formula, space group, system, method, remark, result
rhombohedral ScF3, "R-3c, rhombohedral", -, r2SCAN, -, V_zz at the Sc nucleus -0.032 ×10²¹ V/m²; EFG asymmetry parameter η at the Sc site 0.00; absolute value of the nuclear quadrupole coupling constant of scandium 0.173 MHz; highest-frequency Sc NQR line 0.037 MHz; V_zz at the F nucleus 5.69 ×10²¹ V/m²; EFG asymmetry parameter η at the F site 0.03
La6As5Te (10-1) surface, "C2/m, monoclinic", "La-terminated, with La4As5Te beneath", r2SCAN+rVV10, -, work function Φ 3.20 eV
CaMgCu4, "F-43m, cubic", -, r2SCAN, -, average Bader volume per Ca atom 12.8 Å3; average Bader volume per Mg atom 7.1 Å3; average Bader volume per Cu atom 18.2 Å3
BaSiN2, "Cmce, orthorhombic", point defect Ce_Ba, r2SCAN with HSE06 band edges, -, unpaired-spin count for q = +2 0.00; unpaired-spin count for q = +1 1; unpaired-spin count for q = 0 2; unpaired-spin count for q = -1 3
PdBiAs (001) surface, "P213, cubic", d_slab = 6.3 Å, PBEsol, doubtful, N(E) within ~0.2 eV of E_F 0.427 states/eV per atom
HgI2(001) covered by Sr3Ti2O7(001), -, -, r2SCAN+rVV10, -, ideal work of separation 0.353 J/m2; smallest cross-interface atomic separation 2.45 Å; interface dipole barrier -1.17 eV
Ag2In3Bi, "Fmm2, orthorhombic", -, PBEsol, -, N(E) within ~0.2 eV of E_F 0.430 states/eV per atom
Bi2TeS2, "R3m, rhombohedral", "point defect F_S, at (0, 0, 0.83), Wyckoff 3a", r2SCAN+rVV10 with HSE06 band edges, -, (+/0) defect level above the top of the valence band 1.15 eV; (+/0) defect level below the bottom of the conduction band 0.00 eV
CdNp4O12, "C2/m, monoclinic", -, r2SCAN+U, -, net spin moment 0.00 Bohr magnetons per atom
Ti5Ta5Ge6, "Amm2, orthorhombic", -, r2SCAN, -, average Bader volume per Ti atom 10.5 Å3; average Bader volume per Ta atom 17.3 Å3; average Bader volume per Ge atom 19.7 Å3
RbPu2Br7, "Cmmm, orthorhombic", -, r2SCAN+rVV10, -, E_above_hull 73 meV/atom; E_coh 3.76 eV atom⁻¹; ρ 4.98 g/cm³; spin-orbit-corrected formation energy per atom -1.875 eV atom⁻¹
BeGeAs2, "I-42d, tetragonal", -, r2SCAN + spin-orbit coupling, "The undoped crystal's own electrons and holes change the coefficient by 10 μV/K or more up to 10¹⁸ per cm³ at 900 K, and the second set's often at heavier doping and lower temperature too. Those values hang on the gap, and on giving electrons and holes the same relaxation time. r2SCAN usually makes a gap too narrow. HSE06 gives these bands a gap of 1.19 eV", 600 K intrinsic carrier concentration 1.1e+16 cm^-3; 900 K intrinsic carrier concentration 3.5e+17 cm^-3
La3MnAl3Sn2, "P-62m, hexagonal", -, r2SCAN, -, mean atoms-in-molecules (AIM) charge on La 1.29 e; mean atoms-in-molecules (AIM) charge on Mn -0.63 e; mean atoms-in-molecules (AIM) charge on Al -0.05 e; mean atoms-in-molecules (AIM) charge on Sn -1.56 e
TaO(AsO4), "P4/n, tetragonal", electrons in the conduction band, HSE06 + spin-orbit coupling, -, maximum power factor divided by relaxation time at room temperature 6.5 ×10¹⁰ W/(m K² s); maximum power factor divided by relaxation time at 600 K 22 ×10¹⁰ W/(m K² s); maximum power factor divided by relaxation time at 900 K 40 ×10¹⁰ W/(m K² s)
In2(BF4)F, "Cm, monoclinic", -, r2SCAN+rVV10, -, bulk modulus B 29 GPa
Li4MnFe3O8, "C2/m, monoclinic", -, r2SCAN+U shifted to the HSE06 gap, -, "calculated absorption onset relative to the band gap 0.10 eV; E_onset (direct absorption, α = 10/μm) 2.82 eV; direct optical absorption coefficient α at λ = 589 nm 0.00 per μm; η_max of an ideal 0.5 μm thick solar cell (direct transitions only) 15.0 %"
LiBC, "P-6m2, hexagonal", -, HSE06, doubtful: it includes the strain energy of another functional's geometry, E_form -0.42 eV atom⁻¹
ordered Sn0.5Ge0.5S0.5Te0.5, "Pm, monoclinic", "(100) in-plane biaxial strain of +1%, no out-of-plane cell relaxation", optB86b-vdW, -, E(ε) − E(0) 1.519 meV/atom; direction-averaged in-plane stress σ_ip (positive for tension) 0.876 GPa
CaY4Cu5, "P4/mmm, tetragonal", -, r2SCAN, -, E_form -0.18 eV atom⁻¹
Mg2Ni3O8, "C2/m, monoclinic", -, HSE06, -, calculated band gap 2.60 eV
Zr2NiN, "Cmcm, orthorhombic", -, r2SCAN, -, optical absorption per unit volume of a small spherical particle in water between 400 and 700 nm 18 μm²/μm³; optical absorption per unit volume of a small spherical particle in water between 700 and 1350 nm 5.5 μm²/μm³
Ti2Se3, "R-3, rhombohedral", -, r2SCAN, -, ρ 5.38 g/cm³
CsO(011) covered by CuAl(001), -, -, r2SCAN+rVV10, -, smallest cross-interface atomic separation 3.39 Å; interface dipole barrier 2.78 eV
CoNi2Ga, "P4/mmm, tetragonal", -, SCAN+rVV10, -, net spin moment 0.53 Bohr magnetons per atom
Na15Sn4, I-43d, -, r2SCAN, -, bulk modulus B 16 GPa
NaCu(SO4)F, "C2/c, monoclinic", -, r2SCAN+U, -, V_zz at the Na nucleus 1.32 ×10²¹ V/m²; EFG asymmetry parameter η at the Na site 0.97; absolute value of the nuclear quadrupole coupling constant of sodium 3.33 MHz; highest-frequency Na NQR line 1.91 MHz; V_zz at the Cu nucleus -21.1 ×10²¹ V/m²; EFG asymmetry parameter η at the Cu site 0.29
HfTiMoPd, "P4mm, tetragonal", -, PBEsol+DMFT, -, largest local d moment surviving at long times in the paramagnet 0.085 μB; largest equal-time local magnetic moment of any d shell 1.733 μB; quasiparticle mass enhancement 1.109
C5H3ClCuNS, P21/c, -, r2SCAN+rVV10, -, absolute value of the nuclear quadrupole coupling constant of nitrogen 2.98 MHz; highest-frequency N NQR line 2.35 MHz; V_zz at the S nucleus 18.4 ×10²¹ V/m²; EFG asymmetry parameter η at the S site 0.43; absolute value of the nuclear quadrupole coupling constant of sulfur 30.9 MHz; highest-frequency S NQR line 15.9 MHz
SrCu2Zn3, "Cmcm, orthorhombic", -, r2SCAN, -, CIE L* 85; CIELAB a* 1; color parameter b* 13; C* 13
K4Ni3F10, "I4/mmm, tetragonal", -, HSE06, -, highest Ni on-site moment magnitude within atom-centered spheres 1.75 μB
Pd4Ga, Fdd2, -, r2SCAN, -, real part of the dielectric function at 633 nm -6.9; Im(ε) at 633 nm 22
InHf3N2, "P63/mmc, hexagonal", -, r2SCAN, -, absolute value of the nuclear quadrupole coupling constant of nitrogen 0.160 MHz; highest-frequency N NQR line 0.120 MHz